Calculated properties

We ran r²SCAN+rVV10 on Hf1 K2 Pb1 Te4 in P2/m, monoclinic and found that its me* along b is 0.19 m0 and its [101]-direction electron mass is 1.6 m0.

When F8 Si1 Sr2 in C2/m, monoclinic is calculated with DFT-r2SCAN, the me* along b is 0.48 m0, the electron effective mass at 13° from [101] is 0.61 m0 and the electron effective mass at 22° from the c axis is 0.68 m0.

When La1 N2 P1 in C2/c, monoclinic is calculated with DFT-r2SCAN, the electron effective mass at 8° from [101̄] is 0.63 m0, the me* along b is 0.72 m0 and the electron effective mass at 8° from [101] is 0.99 m0.

We ran r²SCAN+rVV10 on Ga2 Se2 Te2 Zn1 in C2, monoclinic and found that its me* (2° from [100]) is 0.18 m0, its me* along b is 0.23 m0 and its electron effective mass along a direction 2° from the reciprocal axis c* is 0.31 m0.

We ran r²SCAN+U on Be1 Ga1 O4 V1 in Cmcm, orthorhombic and found that its me* along b is 6.8 m0, its me* along c is 12 m0 and its effective mass of electrons along the crystallographic a axis is 12 m0.

We ran DFT-r2SCAN on Tl2CuPdF6 in I4/mmm and found that its ab-plane effective electron mass is 1.5 m0 and its me* along c is 2.6 m0.

We ran DFT-r2SCAN on NaPt2Se3 in P63mc and found that its ab-plane effective electron mass is 0.37 m0 and its me* along c is 1.4 m0.

We ran r²SCAN+U on Cd1 Fe1 O8 S2 in C2/m, monoclinic and found that its me* along b is 0.48 m0, its electron effective mass at 6° from [101̄] is 0.55 m0 and its electron effective mass at 3° from [101] is 0.68 m0.

We ran r²SCAN+rVV10 on ZrSe2IBr in P-1 and found that its electron effective mass at 4° from [11̄1] is 1.8 m0, its electron effective mass at 13° from [11̄1̄] is 2.5 m0 and its electron effective mass at 12° from [111̄] is 10 m0.

We ran r²SCAN+rVV10 on C₂₀H₂₂N₂O₁₀ in P1̄, triclinic and found that its conduction-band effective mass 18° off the bc-plane normal is 0.82 m0 and its effective electron mass along a direction 15° from [010] is 2.4 m0.

We ran r²SCAN+rVV10 on In2S3 in P61 and found that its ab-plane effective electron mass is 0.23 m0 and its me* along c is 0.25 m0.

When B2 Gd1 Na3 O6 in P2₁/c, monoclinic is calculated with DFT-r2SCAN, the electron effective mass along a direction 16° from the reciprocal axis c* is 0.71 m0, the me* (16° from [100]) is 0.76 m0 and the me* along b is 0.81 m0.

We ran DFT-r2SCAN on suolunite (Ca₂Si₂O₅(OH)₂·H₂O) and found that its effective mass of electrons along the crystallographic a axis is 0.47 m0, its me* along b is 0.48 m0 and its me* along c is 0.48 m0.

We ran DFT-r2SCAN on Na2ZnSiO4 in Pna21 and found that its effective mass of electrons along the crystallographic a axis is 0.43 m0, its me* along b is 0.45 m0 and its me* along c is 0.45 m0.

When Cd2 Cs2 Sn1 Te4 in C2/m, monoclinic is calculated with r²SCAN+rVV10, the me* (4° from [100]) is 0.21 m0, the me* along b is 0.41 m0 and the electron effective mass along a direction 4° from the reciprocal axis c* is 8.5 m0.

When Cd2 Li2 P1 Sb1 in R3m, rhombohedral is calculated with DFT-r2SCAN, the ab-plane effective electron mass is 0.075 m0 and the me* along c is 0.11 m0.

When SrTaO2N in Ama2 is calculated with DFT-r2SCAN, the me* along c is 0.39 m0, the me* along b is 0.41 m0 and the effective mass of electrons along the crystallographic a axis is 1.3 m0.

We ran r²SCAN+rVV10 on C20H11F2NO2 in P-1 and found that its effective electron mass along a direction 2° from [010] is 7.2 m0.

We ran r²SCAN+rVV10 on F1 Se1 in P1, triclinic and found that its conduction-band effective mass 6° off the bc-plane normal is 0.72 m0, its electron effective mass at 13° from [011] is 1.5 m0 and its electron effective mass at 21° from [011̄] is 4.2 m0.

We ran DFT-r2SCAN on Mo2 N7 Sr5 in P1̄, triclinic and found that its me* at 20° from the (010) plane normal is 1.2 m0, its conduction-band effective mass 20° off the bc-plane normal is 1.8 m0 and its electron effective mass at 10° from the c axis is 3.3 m0.

We ran r²SCAN+rVV10 on Br6 I1 Ta3 Te1 in P3m1, trigonal and found that its ab-plane effective electron mass is 9.3 m0 and its me* along c is 1.0 m0.

We ran DFT-r2SCAN on Cs2 F4 O1 Po1 in Cmcm, orthorhombic and found that its effective mass of electrons along the crystallographic a axis is 1.6 m0, its me* along c is 1.6 m0 and its me* along b is 4.1 m0.

When Au3 O6 Po1 in C2/m, monoclinic is calculated with DFT-r2SCAN, the me* along b is 0.27 m0, the electron effective mass at 20° from [101] is 0.87 m0 and the electron effective mass at 20° from [101̄] is 4.9 m0.

When C₁₇H₁₅ClO₅ in P1̄, triclinic is calculated with r²SCAN+rVV10, the me* (5° from [100]) is 2.6 m0 and the electron effective mass at 10° from [011] is 5.3 m0.